Calculated properties

Q: What does r2SCAN give for CuPO4 (Pnma)?
A: The gap slope with pressure is -5.8 meV/GPa, the calculated gap slope with log volume is 0.16 eV, the calculated least direct gap slope with log volume is 0.11 eV and the hydrostatic bulk modulus is 27.8 GPa.

Q: What does r2SCAN give for AgReF6 (R-3)?
A: The gap slope with pressure is -70.2 meV/GPa, the calculated gap slope with log volume is 1.02 eV, the calculated least direct gap slope with log volume is 0.51 eV, the log moment slope with log volume is -0.03 and the hydrostatic bulk modulus is 14.6 GPa.

Q: What does r2SCAN give for Ba2Ag2ZnO2Se2 (I4/mmm)?
A: The gap slope with pressure is 59.4 meV/GPa, the calculated gap slope with log volume is -3.89 eV, the calculated least direct gap slope with log volume is -3.90 eV and the hydrostatic bulk modulus is 65.4 GPa.

Task: estimate the r2SCAN result for Cu2V2O7 (C2/m).
Answer: gap slope with pressure -26.3 meV/GPa, calculated gap slope with log volume 0.62 eV, calculated least direct gap slope with log volume 1.08 eV, log moment slope with log volume 0.01 and hydrostatic bulk modulus 23.5 GPa
As measured, Cu2V2O7 (phase not stated) has a bulk modulus of 64 GPa.

Q: What does r2SCAN+rVV10 give for PH4I (P4/nmm)?
A: The gap slope with pressure is 52.1 meV/GPa, the calculated gap slope with log volume is -0.88 eV, the calculated least direct gap slope with log volume is -1.33 eV and the hydrostatic bulk modulus is 16.9 GPa.

Q: What does r2SCAN give for La5CuS8 (I-4)?
A: The gap slope with pressure is -13.7 meV/GPa, the calculated gap slope with log volume is 0.94 eV, the calculated least direct gap slope with log volume is 0.11 eV and the hydrostatic bulk modulus is 68.4 GPa.

Task: estimate the r2SCAN+U result for Ba2GaWO6 (R-3m).
Answer: gap slope with pressure 3.6 meV/GPa, calculated gap slope with log volume -0.49 eV, calculated least direct gap slope with log volume -1.09 eV, log moment slope with log volume 0.14 and hydrostatic bulk modulus 136 GPa

Q: What does r2SCAN+rVV10 give for C13H11Cl2NO2S (P-1)?
A: The gap slope with pressure is -120 meV/GPa, the calculated gap slope with log volume is 1.37 eV, the calculated least direct gap slope with log volume is 1.35 eV and the hydrostatic bulk modulus is 11.5 GPa.